Calculated properties

Sm3GaO6 (space group Cmc21)
functional: hybrid DFT (HSE06)
volume of the unit cell (Z = 4): 569.2 Å³

MgCl2 (space group Pnma)
functional: r²SCAN+rVV10
unit cell volume (Z = 4): 260.2 Å³

MnCd3O4 (space group Pmmm)
functional: DFT-PBEsol
cell volume: 98.80 Å³
number of formula units Z: 1

CaPdAgGe2 (space group I-4m2)
functional: DFT (r2SCAN)
volume of the conventional unit cell: 194.8 Å³
number of formula units Z: 2
volume per atom: 19.48 Å³

Mn3Co3Ni2 (space group P4mm)
functional: MEAM (force field)
volume of the unit cell (Z = 1): 91.86 Å³

MgSO4 (anhydrous magnesium sulfate) (space group I41/amd)
functional: DFT (r2SCAN)
volume of the conventional unit cell: 244.3 Å³
number of formula units Z: 4

YPO2F2 (space group P-4m2)
functional: DFT (LDA)
unit cell volume (6 atoms): 69.74 Å³

Li3Zn4GaAl2Si10S10 (space group Cm)
functional: r²SCAN+rVV10
unit-cell volume (120 atoms): 2372 Å³